Calculated properties

Li6CuGa (P-6m2) / PET-OMAD-S (machine-learned potential) / conventional cell volume (8 atoms) 123.6 Å³
Hg1 Se1 Si1 (P3m1) / PBEsol / conventional cell volume (3 atoms) 64.61 Å³